Simulation summary

Crystal & Symmetry & System & Theory & Remark & Result & experiment \\
\hline
LaAgInGa2 & Imm2, no. 44 & - & DFT-PBEsol & - & resistivity at 300 K 25.5 μΩ cm & - \\
EuFe2Si2 & I4/mmm, no. 139 & - & DFT-r2SCAN & - & field gradient Vzz (Eu) -5.94 ×10²¹ V/m²; field gradient's asymmetry (Eu) 0.05; quadrupole coupling size (Eu) 130 MHz; highest NQR line (Eu) 38.9 MHz; field gradient Vzz (Fe) -1.45 ×10²¹ V/m²; field gradient's asymmetry (Fe) 0.12 & - \\
AgCo5S8 & F-43m, no. 216 & - & DFT-r2SCAN & - & vibrational free energy (50 K) 48 meV/atom; vibrational free energy (100 K) 46 meV/atom; vibrational free energy (200 K) 35 meV/atom; vibrational free energy (298 K) 15 meV/atom; vibrational free energy (600 K) -87 meV/atom; vibrational free energy (1000 K) -280 meV/atom & - \\
amorphous Al2O3–SiO2 (53.8 mol% Al2O3, 46.2 mol% SiO2) & - & - & r²SCAN+rVV10 & a learned potential made the glass; this method failed its lab check; its conductivities tend to be low & Allen-Feldman thermal conductivity (600 K) 1.54 W/(m K) & - \\
Hg2GeO4 & Fddd & - & DFT-r2SCAN & - & energy above hull 2 meV/atom; cohesive energy 3.32 eV/atom; density 8.60 g/cm³; formation energy with spin-orbit coupling -1.004 eV/atom & - \\
CuAl2O4 (copper aluminate) & I4_1/amd, no. 141 & - & DFT-r2SCAN & - & mean phonon frequency (Cu) 171 cm-1; mean phonon frequency (Al) 422 cm-1; mean phonon frequency (O) 507 cm-1 & - \\
Hg2CdS3 & Cc, no. 9 & - & r²SCAN+rVV10 and r²SCAN & - & elastic constant (C11) 86.1 GPa; elastic constant (C12) 52.9 GPa; elastic constant (C13) 48.3 GPa; elastic constant (C22) 86.1 GPa; elastic constant (C23) 48.4 GPa; elastic constant (C33) 91.2 GPa & - \\
scheelite lanthanum niobate & - & - & DFT-r2SCAN & - & mean Bader charge (La) 2.26 e; mean Bader charge (Nb) 2.75 e; mean Bader charge (O) -1.25 e & - \\
Li2O2 (lithium peroxide) & Immm, no. 71 & p-type carriers & r²SCAN + spin-orbit coupling & - & Seebeck coefficient at 900 K (doping 1e+18 per cm³) 790 μV/K; Seebeck coefficient at 900 K (doping 1e+19 per cm³) 592 μV/K; Seebeck coefficient at 900 K (doping 1e+20 per cm³) 395 μV/K; Seebeck coefficient at 900 K (doping 1e+21 per cm³) 216 μV/K & - \\
alpha-boron suboxide & - & - & DFT-r2SCAN & - & bulk modulus 235 GPa & bulk modulus = 228 GPa \\
NaDyTi2O6 (110) & Pmn2_1, no. 31 & - & r²SCAN+U & - & surface energy 1.33 J/m² & - \\
TaCoCuAl & F-43m, no. 216 & - & DFT-PBEsol & - & shear modulus (Hill average) 59.39 GPa; Young's modulus (Hill average) 162.4 GPa; elastic constant C11 241.5 GPa; elastic constant C12 184.8 GPa; elastic constant C44 96.94 GPa; Poisson's ratio (Hill average) 0.367 & - \\
Li7MgCu4Ge4 & P-43m, no. 215 & wavelength: 633, thickness: 10 & PBEsol, for the best-conducting or the mean polarisation & - & energy of the lowest plasmon for the best-conducting or the mean polarisation 1.93 eV & - \\
MgNiI4 & P2/m, no. 10 & - & r²SCAN+U+rVV10 shifted to the HSE06 gap & - & refractive index at 589 nm (at 7° from c) 2.25; refractive index at 589 nm (along b) 2.35; refractive index at 589 nm (nearly perpendicular to the bc plane) 2.36 & - \\
BAs (boron arsenide) & R-3m, no. 166 & at the lattice parameters of BP & r²SCAN+rVV10 & - & computed band gap 0.53 eV & unstrained BAs (zincblende, F-43m): band gap = 1.82 eV \\
NaSr3UO6 & R-3c, no. 167 & - & r²SCAN+U & - & site moments (U) 0.89 μB & - \\
fcc Au (111) on a tetragonal Ba2ZrO4 (001) substrate, coincidence cell 2 & - & - & r²SCAN+rVV10 & - & shortest distance across 2.31 Å; interface dipole 2.25 eV & - \\
Pd2CuSn2 & P-3m1, no. 164 & - & DFT-r2SCAN & - & lowest optical phonon at the zone centre (negative if imaginary) 75.99 cm⁻¹ & - \\
AgCuOsCl6 & P-31c & - & DFT-r2SCAN & - & energy above hull 34 meV/atom; cohesive energy 3.15 eV/atom; density 4.88 g/cm³; formation energy with spin-orbit coupling -0.636 eV/atom & - \\
Bi2CuF12 & P-1, no. 2 & - & r²SCAN+rVV10 & without LO-TO splitting & highest zone-center phonon frequency 595 cm⁻¹ & - \\
cristobalite-like germanium diselenide & I-42d, no. 122 & Se-on-Ge antisite (SeGe) & r²SCAN+rVV10 with HSE06 band edges & - & zero phonon line (hole capture at charge -1) 1.47 eV; relaxation energy (hole capture at charge -1) 0.52 eV; mean phonon energy (hole capture at charge -1) 14 meV; lower bound on the Huang Rhys factor (hole capture at charge -1) 37.6; classical barrier to nonradiative capture (hole capture at charge -1) 0.43 eV; emission peak if radiative (hole capture at charge -1) 0.95 eV & - \\
Na2HPO3 (sodium phosphite) & P2_1/c, no. 14 & - & r²SCAN shifted to the HSE06 gap & - & refractive index at long wavelengths 1.54; electronic permittivity 2.37; refractive index at 589 nm 1.55; birefringence at long wavelengths 0.010; birefringence at 589 nm 0.010; Abbe number 65 & - \\
CoCuTi2 & Imm2, no. 44 & at the lattice parameters of CoCuAl2 & DFT-HSE06 & - & lowest optical phonon at the zone centre (negative if imaginary) 168.0 cm⁻¹ & - \\
C4H12Br4CuN2 & C2/c & at 3 GPa & r²SCAN+D4 & - & largest spin moment on one atom 0.488 μB & - \\
KH2Br & Pmmn, no. 59 & - & r²SCAN+rVV10 & - & mean electron effective mass 0.57 electron masses & - \\
La2Au4Ga3Ge & P-4m2 & - & DFT-r2SCAN & - & absorption of a small sphere in water (400 to 700 nm) 20 μm²/μm³; absorption of a small sphere in water (700 to 1350 nm) 6.2 μm²/μm³ & - \\
LiGdHgPb & F-43m, no. 216 & - & DFT-r2SCAN & - & volume 24.5 Å³ per atom & - \\
RhIr8 & I4/mmm, no. 139 & - & DFT-r2SCAN & - & nearest neighbours (Ir–Ir) 2.70 Å; nearest neighbours (Rh–Ir) 2.72 Å & - \\
C34H20F4O2 & P-1 & - & PBEsol+D3(BJ) & doubtful & mean electron effective mass 3.02 electron masses & - \\
Bi2(SO4)3 (bismuth sulfate) & P2_1/c, no. 14 & - & r²SCAN shifted to the HSE06 gap + spin-orbit coupling & - & refractive index at 589 nm (at 9° from c) 1.82; refractive index at 589 nm (nearly perpendicular to the bc plane) 1.85; refractive index at 589 nm (along b) 1.85 & - \\
VFePt & Cmcm, no. 63 & - & DFT-r2SCAN & - & states at Fermi level with spin-orbit coupling 0.63 per eV per atom; cohesive energy with spin-orbit coupling 5.17 eV/atom & - \\
Nd4FeOS6 & P6_3mc, no. 186 & - & r²SCAN and HSE06 & - & static dielectric constant 19.8 & - \\